When Na2Ga2Te3 (space group C2/m) is calculated with DFT-r2SCAN, the enthalpy of formation is -0.77 eV/atom.
When the (001) surface plane of CuGa4As3S2 (space group I-4m2) is calculated with DFT-r2SCAN, the surface ionization potential is 5.73 eV.
When SrAg3Sn (space group Cm) is calculated with DFT-r2SCAN, the colour parameter L* is 84, the CIELAB red-green coordinate a* is -2, the CIELAB b* is 3 and the C* is 4.
We ran DFT-r2SCAN on Y4Ni2Ag5 (space group P2/m) and found that its shear modulus is 22.5 GPa, its Young's modulus E is 61.3 GPa, its Poisson ratio (ν) is 0.36, its ρ is 7.24 g/cm^3, its bulk modulus is 74.8 GPa and its universal elastic anisotropy index is 0.98.
When Y5Pb3 (space group P63/mcm) is calculated with HSE06+D3, the average volume per atom is 27.7 Å³/atom.
We ran DFT (LDA) on BaSbAs (space group Amm2) and found that its enthalpy of formation is -0.83 eV/atom.
When Li3Cu4CoO8 (space group C2/m) is calculated with r²SCAN+U, the d_NN(Cu–O) is 1.89 Å, the d_NN(Co–O) is 1.92 Å and the d_NN(Li–O) is 2.03 Å.
We ran DFT-r2SCAN on Sc6MoBi2 (space group P-62m) and found that its shear modulus is 43.7 GPa, its Young's modulus E is 109 GPa, its Poisson ratio (ν) is 0.24, its ρ is 6.10 g/cm^3, its bulk modulus is 69.8 GPa and its universal elastic anisotropy index is 0.17.
We ran DFT-r2SCAN on Y4Ni3Ag (space group Pmm2) and found that its spectral extent of optical hyperbolicity is 0.00 eV and its absorptive part ε_2 of the interband dielectric function averaged from 800 to 2500 nm is 35.
When MgCoMnF6 (space group P-31c) is calculated with r²SCAN+U, the fluorine electric field gradient (V_zz) is -6.25 ×10²¹ V/m² and the fluorine electric field gradient (EFG) asymmetry parameter is 0.75.
When a Nb-on-Ag substitution (site 1 of 2) in Ag3PS4 (space group Pmn21) (1 in 12) is calculated with PET-OMAD-S (machine-learned potential), the energy of substitution is 0.41 eV.
We ran DFT-r2SCAN on BaTaNbO6 (space group Cm) (+1.5% uniaxial strain along [001], other dimensions held) and found that its minimum optical phonon frequency ω_min at the Γ point (imaginary modes negative) is 82.08 1/cm, its average high-frequency dielectric constant is 3.745 and its directionally averaged long-wavelength refractive index is 1.935.
We ran DFT-r2SCAN on Y5Sc4Al4 (space group C2/m) and found that its compression modulus is 60 GPa.
When C9H10Br3NO (space group P-1) is calculated with DFT-HSE06, the calculated smallest direct band-gap energy E_g,dir is 4.65 eV and the calculated band-gap energy (incl. SOC) is 4.58 eV.
When K3LuP2 (space group Ibam) is calculated with r²SCAN+rVV10, the electron effective mass along c is 0.37 m0, the electron effective mass along a is 0.43 m0 and the b-axis electron effective mass is 0.48 m0.
When Nb5Mo3 (space group P4/mmm) is calculated with DFT-PBEsol, the minimum optical phonon frequency ω_min at the Γ point (imaginary modes negative) is 59.21 1/cm.